When HfNbAl2 [P4/mmm] is calculated with r2SCAN, the cell volume (4 atoms) is 70.36 Å³ and the volume per atom is 17.59 Å³. When CaPdAl9 [P63/mmc] is calculated with r2SCAN, the cell volume (Z = 2) is 403.5 Å³ and the volume per atom is 18.34 Å³. We ran r2SCAN on LaCu3Fe4O12 [Im-3] and found that its cell volume (40 atoms) is 396.0 Å³ and its volume per atom is 9.900 Å³. When SrAl4 [#139] is calculated with LDA, the cell volume (Z = 2) is 212.1 Å³. We ran r2SCAN on Zr2InN MAX phase and found that its cell volume (8 atoms) is 139.9 Å³. We ran rev-vdW-DF2 on TiPt4Te6Se4 [#156] and found that its cell volume (15 atoms) is 355.7 Å³. We ran r2SCAN+rVV10 on FrLiZnTe2 [#119] and found that its cell volume (10 atoms) is 315.1 Å³ and its volume per atom is 31.51 Å³. When YNbC2 [#166] is calculated with PET-MAD-S 1.6 (machine-learned potential), the cell volume (hexagonal axes) is 161.2 Å³, the number of formula units Z is 3 and the volume per atom is 13.43 Å³. We ran HSE06 on Co5Pt [Cmmm] and found that its cell volume (12 atoms) is 150.8 Å³ and its volume per atom is 12.57 Å³. When Ba6CeO8 [Fm-3m] is calculated with r2SCAN, the cell volume is 1301 Å³ and the number of atoms in the cell is 60. We ran rev-vdW-DF2 on SnSSe [#186] and found that its cell volume (6 atoms) is 148.7 Å³. We ran r2SCAN+rVV10 on PbTe2 [Pnnm] and found that its cell volume (Z = 2) is 229.9 Å³. When RbLiSiP2 [#93] is calculated with r2SCAN+rVV10, the cell volume is 452.8 Å³ and the number of formula units Z is 4. We ran r2SCAN+rVV10 on Nd2(C2O4)3·6H2O [#2] and found that its cell volume (38 atoms) is 381.1 Å³. When SrPb5Te6 [#12] is calculated with PBEsol, the cell volume (24 atoms) is 811.9 Å³ and the volume per atom is 33.83 Å³. When SnGe2 [#164] is calculated with PET-OMAD-S (machine-learned potential), the cell volume (Z = 2) is 159.8 Å³.